Calculated properties

Ra2InO3F (space group P4/nmm) by DFT-r2SCAN -> energy above hull (E_hull) 0.0 meV/atom, E_coh per atom 4.82 eV/atom, density ρ 8.19 g/cm3, SOC-corrected formation energy -2.709 eV/atom
Ga2MoN4 (space group #148) by DFT-r2SCAN -> total magnetic moment per atom 0.00 μB/atom
Y3CoGa3Sn2 (space group #189) by DFT-r2SCAN -> orbital-resolved DOS at EF for Y 4d (eV⁻¹ per Y atom) 0.47, orbital-resolved DOS at EF for Co 3d (eV⁻¹ per Co atom) 0.56, orbital-resolved DOS at EF for Ga 4s (eV⁻¹ per Ga atom) 0.050, orbital-resolved DOS at EF for Ga 4p (eV⁻¹ per Ga atom) 0.13, orbital-resolved DOS at EF for Sn 5s (eV⁻¹ per Sn atom) 0.015, orbital-resolved DOS at EF for Sn 5p (eV⁻¹ per Sn atom) 0.17
TiFeCoZn (space group #115) by DFT-r2SCAN -> average volume per atom 12.7 Å³/atom
Ta2MnAu9 (space group #123) by DFT-PBEsol -> computed band gap 0.00 eV
GdGaGe2O7 (space group #14) by DFT-r2SCAN -> hole effective density of states (Nv) at room temperature 4.1e+20 cm⁻³, VB1–VB2 splitting in the spin channel of the VBM 0.00 eV, separation of the valence-band edges of the two spin channels 0.02 eV
Sc2Ni3Zn (space group #194) by PET-OMat-S (machine-learned potential) -> elastic tensor component C44 27.37 GPa, ν_VRH 0.335, longitudinal wave speed cL in a polycrystal 5.400 km/s, S-wave velocity of the polycrystalline material 2.688 km/s, θD from elastic constants 369.4 K
BaNiN3 (space group C2/m) by DFT-r2SCAN -> electronic dielectric constant 6.92, ionic contribution to the dielectric constant 4.58, RI 2.63, birefringence δ 1.047, below-bandgap Fresnel reflectance 0.202, electronic polarizability 15.2 Å³ per formula unit